Simulation summary

formula	symmetry	case	theory	remark	result	experiment
Cs₂NbSCl₅	I4mm, No. 107	-	r2SCAN+rVV10 shifted to the HSE06 gap	-	refractive index at long wavelengths 1.96; electronic permittivity 3.83; refractive index at 589 nm 2.04; birefringence at long wavelengths 0.180; birefringence at 589 nm 0.239; Abbe number 13	-
MgGeAs2	I-42d	-	HSE06 with spin-orbit coupling where it matters, at 300 K	-	density-of-states mass of the electrons in HSE06 0.11 mₑ	-
Mn₂FeIr₂CoAlGa	P4̄m2, No. 115	2 + 2 superlattice	DFT (PBEsol)	-	density of states within about 0.4 eV of the Fermi level 0.667 states/eV per atom; spin polarisation near the Fermi level 81.32 %; largest spin moment on one atom 2.884 μB	-
Fe5Co2	C2/m	-	DFT (r2SCAN)	-	formation energy -0.12 eV/atom	-
Cu23ZnAs7PoS32	Cm	-	r2SCANh	-	volume 18.5 Å³/atom	-
BaBe₂SnCl₈	R3̄, No. 148	-	r2SCAN+rVV10	-	mean Bader charge (Ba) 1.67 e; mean Bader charge (Be) 1.72 e; mean Bader charge (Sn) 1.40 e; mean Bader charge (Cl) -0.81 e	-
MgPtTaO6	P42nm	-	DFT (r2SCAN)	-	mean phonon frequency 375 cm-1; Debye temperature of the mean phonon frequency 720 K; widest phonon gap 135 cm-1; zero point energy 69.8 meV/atom; isochoric specific heat at 298 K 0.338 J/(g K)	-
P63/mmc InGaO3(11-20) on C2/m Al2O3(100)	-	-	r2SCAN+rVV10	-	work of separation 1.19 J/m²; shortest distance across 1.85 Å; interface dipole -0.98 eV	-
monoclinic perovskite bismuth manganese trioxide(111) slab	C2/c, No. 15	outermost layer O (out of BiO), subsurface a half layer of O, Bi (out of BiO) and Bi	DFT (r2SCAN)	-	outer atoms move out from slab middle (O) -0.10 Å	-
Ag₂Te₄O₁₁	P1̄, No. 2	-	hybrid DFT (HSE06)	-	calculated band gap 2.81 eV	-
CsRbNa₂Br₄	P2/m, No. 10	-	r2SCAN+rVV10	-	electrons per atom (filled shells, Cs 5p) 6.0; band centre from the valence band top (filled shells, Cs 5p) -6.51 eV; electrons per atom (filled shells, Rb 4p) 6.0; band centre from the valence band top (filled shells, Rb 4p) -9.20 eV; electrons per atom (filled shells, Br 4p) 5.8; band centre from the valence band top (filled shells, Br 4p) -0.67 eV	-
diplatinum silicide	I4/mmm, No. 139	-	r2SCAN+D4	-	formation energy -0.77 eV/atom	formation enthalpy = -0.73719 eV/atom
HgZn₃Se₃Te	P3m1, No. 156	-	hybrid DFT (HSE06)	-	calculated smallest direct gap 0.243 eV	-
SrVNiAs₂	I4̄m2, No. 119	-	DFT (r2SCAN)	-	bulk modulus 70 GPa	-
Fe2SeS3	Pm	at 300 K	DFT (r2SCAN)	-	lattice thermal conductivity 28 W/(m K); isotopically pure lattice thermal conductivity 31 W/(m K); lattice thermal conductivity in 100 nm grains 17 W/(m K); lattice thermal diffusivity 11 mm²/s; isochoric heat capacity 2.46 MJ/(m³ K); heat capacity weighted anharmonic linewidth percent of frequency 0.23	-
TaWMo₂	Imm2, No. 44	-	DFT (r2SCAN)	-	interband ε2 (3 eV) 24; interband ε2 (5 eV) 21	-
Al2AsP	P-4m2	O on As's site	r2SCAN with HSE06 band edges	-	unpaired electrons (charge +1) 0.00; unpaired electrons (charge 0) 1; unpaired electrons (charge -1) 0.00	-
dicesium manganese tetrachloride	P2₁/m, No. 11	-	r2SCAN+U+rVV10	-	energy above hull 39 meV/atom; density 3.30 g/cm³	-
Hg2Ge2AsP3	C2	-	r2SCAN + SOC	The undoped crystal's own electrons and holes change the coefficient by 10 μV/K or more up to 10¹⁸ per cm³ at 300 K, up to 10¹⁹ at 600 K and up to 10¹⁹ at 900 K, and the second set's often at heavier doping and lower temperature too. Those values, of which some even have their sign reversed, hang on the gap, and on giving electrons and holes the same relaxation time. r2SCAN usually makes a gap too narrow. HSE06 gives these bands a gap of 0.49 eV	undoped Seebeck coefficient (best conducting, 300 K) -85 μV/K; undoped Seebeck coefficient (best conducting, 600 K) -71 μV/K; undoped Seebeck coefficient (best conducting, 900 K) -59 μV/K; undoped Seebeck coefficient (second, 300 K) -146 μV/K; undoped Seebeck coefficient (second, 600 K) -84 μV/K; undoped Seebeck coefficient (second, 900 K) -67 μV/K	-
CaGe₄O₉	C2, No. 5	-	r2SCAN+rVV10	-	shear modulus 55 GPa; Young's modulus 144 GPa	-
Cs₈Fe₈SnGe₁₅O₄₈	P1, No. 1	-	r2SCAN+U	-	bulk modulus 34 GPa	-
β-Ga₁.₂₅Al₀.₇₅O₃/β-Al₁.₅In₀.₂₅Ga₀.₂₅O₃ heterojunction, (001) orientation, at the in-plane lattice constant of β-Al₁.₅In₀.₂₅Ga₀.₂₅O₃	-	-	a dielectric-dependent hybrid + SOC	-	electron barrier from the first layer into the second 0.221 eV; calculated first layer's gap 5.934 eV; calculated second layer's gap 6.341 eV	-
CuAl3As2Se2	P-4m2	interstitial H, in the growth that favours it most	r2SCAN with HSE06 band edges	-	formation energy with Fermi level at valence band top (charge +1) 1.07 eV; formation energy with Fermi level at valence band top (charge -1) 2.82 eV	-
Sb2S3	C2/m	N on S's site, site 4i at 0.15 0 0.17, in the growth that favours it most	r2SCAN+rVV10 with HSE06 band edges	further charges may be stable	formation energy with Fermi level in mid gap 2.14 eV	-